Crystal, Space group, Theory, Result, experimental value
orthorhombic Ge2Ru, "Pnnm, No. 58", DFT (r2SCAN), crystallographic density Dx 8.144 g/cm³; mean nearest-neighbor separation 2.475 angstrom; unit-cell edge length a 5.265 angstrom; lattice parameter b 6.243 angstrom; c-axis lattice parameter 3.056 angstrom; ⟨d⟩ from the Ru site to its 6 NNs 2.476 angstrom, -
orthorhombic BaO3Si, -, DFT (r2SCAN), crystallographic density Dx 4.41 g/cm³; energy relative to competing phases 15 meV per atom; E_coh per atom 6.27 eV atom⁻¹, density 4.4 g/cm³ (given as specific gravity)
rhombohedral B6FeO18Sr6Y, "R-3, No. 148", r2SCAN+U, crystallographic density Dx 4.31 g/cm³; energy relative to competing phases -17 meV per atom, -
hexagonal GeN2Ti3, "P6_3/mmc, No. 194", DFT (r2SCAN), crystallographic density Dx 5.83 g/cm³; energy relative to competing phases 22 meV per atom; E_coh per atom 6.08 eV atom⁻¹; DOS at EF 0.42 per eV per atom, -